DFT results

Crystal & Symmetry & Functional & Result \\
\hline
La6N5S & C2/m & r²SCAN & g(EF) 0.18 per eV per atom \\
SrAu5Zn & I-4m2 & r²SCAN & signed spin polarisation of the current (majority +, minority −) 0.00 %; smallest principal plasma frequency 4.18 eV; intraband plasma frequency maximised over crystal directions 5.04 eV; resistivity scaling figure of merit ρ0 × λ 17.0 10⁻¹⁶ Ω m²; product of bulk resistivity and mean free path along the most favourable axis 15.8 10⁻¹⁶ Ω m²; resistivity scaling figure of merit ρ0 × λ (worst axis) 20.3 10⁻¹⁶ Ω m² \\